{"compound": "NdPd2O4", "space_group": "I4_1/a, No. 88", "method": "r²SCAN", "energy above hull [meV/atom]": 0.0, "states at Fermi level [per eV per atom]": 0.60, "unenhanced Sommerfeld coefficient [mJ/(mol K²)]": 9.87, "density [g/cm³]": 7.96}